Formula  Functional  Remark  Insulator density [g/cm³]  Insulator's optical permittivity
Al0.6Ti0.4O1.7/Si heterojunction  r2SCAN  a learned potential made the glass; this method failed its lab check  3.096  3.406
B0.6Al0.4O0.91N0.39/4H-SiC heterojunction  r2SCAN  a learned potential made the glass  2.281  2.701